Computed values

r²SCAN with HSE06 band edges gives an As substitutional on Se in wurtzite beryllium selenide (remark: further charges may be stable) a unpaired electrons (charge 0) of 1 and a unpaired electrons (charge -1) of 0.00.